First-principles data

We ran PET-OMat-S (machine-learned potential) on PdTe [Fm-3m] and found that its unit cell volume is 174.9 Å³ and its number of atoms in the cell is 8. When VB [Fm-3m] is calculated with PET-OMat-S (machine-learned potential), the cell volume V (Z = 4) is 78.61 Å³ and the volume per atom is 9.826 Å³. When SnHPO3 [Cc] is calculated with r2SCAN+rVV10, the unit cell volume is 335.0 Å³ and the number of atoms in the cell is 24. When TiTaPt2AlCu3 [Pmm2] is calculated with PBEsol, the cell volume V (Z = 1) is 112.8 Å³ and the volume per atom is 14.10 Å³. We ran r2SCAN on Zr5Pd6Sn9 [R3m] and found that its unit cell volume (hexagonal axes, 60 atoms) is 1384 Å³ and its volume per atom is 23.07 Å³. We ran PBEsol on Cd5S2SeTe2 [R3m] and found that its cell volume V (hexagonal axes) is 871.8 Å³ and its number of formula units Z is 3. We ran r2SCAN on LiNbZn6 [Fm-3m] and found that its unit cell volume (32 atoms) is 476.5 Å³ and its volume per atom is 14.89 Å³. We ran rev-vdW-DF2 on Zr3Pt2Se10 [C2/m] and found that its volume of the conventional unit cell (Z = 2) is 722.6 Å³.